Calculated properties

crystal; symmetry; theory; result
HfLi2K2Se4; C2/m, #12; PBEsol; "unit cell volume 423.4 Å³; number of formula units Z 2"
SnCeO4; P4/mmm, #123; rVV10+U+SOC; "unit cell volume (6 atoms) 77.20 Å³; volume per atom 12.87 Å³"
MoTl2O4; C2, #5; r2SCAN+rVV10; "unit cell volume 521.1 Å³; number of formula units Z 4"
CaY4N4; P2/m; r²SCAN; unit cell volume (Z = 4) 607.3 Å³
FeHgO3; P21/m, #11; r2SCAN+U+rVV10; unit cell volume (Z = 2) 136.9 Å³
weissbergite (TlSbS2); -; r2SCAN+rVV10; unit cell volume (16 atoms) 427.5 Å³
HgCdO2; P3m1, #156; r²SCAN; "unit cell volume 67.68 Å³; number of formula units Z 1"
Os2Re; Cmcm, #63; r²SCAN; "unit cell volume 170.5 Å³; number of atoms in the cell 12"
Zr3SiO8; Pmmm; rigid-ion Morse (force field); unit cell volume (12 atoms) 124.8 Å³
C14 Al2Ca; P63/mmc, #194; r²SCAN; "unit cell volume 255.2 Å³; number of atoms in the cell 12"
Sn3Ge2Si; Cm, #8; GFN1-xTB (tight binding); "unit cell volume 334.4 Å³; number of formula units Z 2"
Ga2CuLiSe2S2; C2, #5; r2SCAN-L; "unit cell volume 331.4 Å³; number of atoms in the cell 16; volume per atom 20.71 Å³"
C5H7N3; P212121, #19; r2SCAN+rVV10; unit cell volume (60 atoms) 492.6 Å³
MoLaO4Br; P-1, #2; r²SCAN; unit cell volume (Z = 2) 278.5 Å³
NbGaCe2N5; Cmc21, #36; r²SCAN; unit cell volume (Z = 4) 454.0 Å³
Rh2Nb2AsP; P21/m, #11; BEEF-vdW; "unit cell volume 180.9 Å³; number of formula units Z 2"
Al8GaK3; I-4m2, #119; r²SCAN; "unit cell volume 607.4 Å³; number of formula units Z 2"
V3Ta2Ge; P63/mmc, #194; r2SCAN+rVV10; "unit cell volume 177.5 Å³; number of atoms in the cell 12"
Ni3ZnB; Pm-3m; r²SCAN; unit cell volume (Z = 1) 53.65 Å³
AlAu6MgBa2; R-3m, #166; r²SCAN; "unit cell volume (hexagonal axes, 30 atoms) 753.0 Å³; volume per atom 25.10 Å³"
Ruddlesden-Popper ZrBa2S4; -; r2SCAN-L; "unit cell volume 389.5 Å³; number of formula units Z 2; volume per atom 27.82 Å³"
BAlAsBi; P3m1, #156; PBE+D4; "unit cell volume 87.45 Å³; number of atoms in the cell 4"
TaTiN2; Cm, #8; r²SCAN; unit cell volume (Z = 10) 430.4 Å³
Ru3OsTi2Si2; Pn-3m, #224; MS-PBEl; unit cell volume (16 atoms) 213.5 Å³